Calculated properties

| Crystal | Space group | Method | Electric field gradient Vzz at Li [×10²¹ V/m²] | Li-site field-gradient asymmetry parameter | Absolute value of the nuclear quadrupole coupling constant of lithium [MHz] | Highest Li NQR frequency [MHz] | Electric field gradient Vzz at Cu [×10²¹ V/m²] | Cu-site field-gradient asymmetry parameter |
|---|---|---|---|---|---|---|---|---|
| Li2CuW2O8 | P-1 | r2SCAN+U | 0.077 | 0.20 | 0.075 | 0.038 | -17.5 | 0.25 |